{"compound": "K4Mn3Cl10", "space_group": "I4/mmm", "method": "r²SCAN+U+rVV10 shifted to the HSE06 gap", "n∞": 1.70, "ε∞": 2.89, "refractive index at a wavelength of 589 nm": 1.73, "birefringence in the long-wavelength limit": 0.003, "589 nm birefringence": 0.004, "Abbe value": 39}
{"compound": "La2ZrS5", "space_group": "Pnma", "system": "(0 1 1) slab, top layer La, then S, from the bulk band edges", "method": "HSE06", "E_vac − E_VBM [eV]": 4.71}
{"compound": "Cd2Zn3STe4", "space_group": "R3m", "system": "+6.75% shear strain between [1-100] and [11-20]", "method": "Stillinger-Weber (force field)", "E(ε) − E(0) [meV atom⁻¹]": 8.549, "shear stress τ [GPa]": 1.489}
{"compound": "Ni3Ge/ZnS(110) Schottky junction", "method": "r2SCAN", "interface energy E_int [J/m²]": 1.60}
{"compound": "C11H10O2", "space_group": "P-1", "method": "HSE06", "theoretical energy band gap [eV]": 3.63}
{"compound": "CuHg2GaS4", "space_group": "I-4", "method": "r²SCANh", "formation energy [eV/atom]": -0.49}
{"compound": "ferroelectric orthorhombic ZrO2(110) deposited on AlF3(01-12)", "method": "r²SCAN+rVV10", "work of separation (WoS) [J/m²]": 1.35, "d_min (film–substrate) [Å]": 1.79, "interface dipole Δ [eV]": -3.56}
{"compound": "In3AsTeSe2", "space_group": "Cm", "method": "r²SCAN+rVV10", "B/G ratio": 1.88, "longitudinal wave velocity [km s⁻¹]": 3.17, "shear sound velocity [km s⁻¹]": 1.77, "Debye sound velocity vD [km s⁻¹]": 1.97, "Debye temperature [K]": 187, "lower limit of lattice thermal conductivity [W m⁻¹ K⁻¹]": 0.38}
{"compound": "Cr2Rh3Pt3", "space_group": "Pmmm", "method": "r2SCAN", "EFG tensor eigenvalue Vzz for Cr [×10²¹ V/m²]": -0.28, "ηQ(Cr)": 0.95, "Cr quadrupolar coupling magnitude [MHz]": 1.00, "position of the highest-frequency peak in the chromium NQR spectrum [MHz]": 0.572}
{"compound": "AuAg4In", "space_group": "Cmmm", "method": "HSEsol", "density of electronic states g(E) within roughly 0.2 eV on either side of the Fermi level [states/eV per atom]": 0.242}
{"compound": "Ba2Ti7O16", "space_group": "R-3", "method": "r2SCAN", "electron effective mass for density of states calculations [m_e]": 17, "Nc at room temperature [cm⁻³]": 1.8e+21, "energy of the next conduction band above the lowest one [eV]": 0.00, "effective mass of a hole (m*h) [m_e]": 3.3, "density-of-states mass md* for holes [m_e]": 6.9, "effective density of states for holes at room temperature [cm⁻³]": 4.5e+20}
{"compound": "Cs2NaRhI4Br2", "space_group": "C2/m", "system": "on the lattice of Rb2NaRhI4Br2", "method": "r²SCAN+D3(BJ)", "remark": "without LO-TO splitting", "top zone-centre optical mode [cm^-1]": 245}
{"compound": "Co2VN3", "space_group": "Imm2", "system": "(0 1 0) slab", "method": "r2SCAN", "remark": "on (010), O next to Co, H to N and V", "energy of the H2O dissociation transition state with the r2SCAN functional [eV]": -0.78}
{"compound": "Zr3NbC4", "space_group": "Cmmm", "method": "r2SCAN", "EFG tensor eigenvalue Vzz for Nb [×10²¹ V/m²]": 2.18, "ηQ(Nb)": 0.92, "Nb quadrupolar coupling magnitude [MHz]": 16.9, "position of the highest-frequency peak in the niobium NQR spectrum [MHz]": 2.61}
{"compound": "MgRhAl4", "space_group": "Pmma", "method": "r2SCAN", "formation energy [eV/atom]": -0.46}
{"compound": "Sn3SiS4Se4", "space_group": "P2/m", "system": "+1.5% biaxial strain in the (100) plane, other dimensions held", "method": "r²SCAN+D3(BJ)", "theoretical minimum direct energy gap [eV]": 1.243}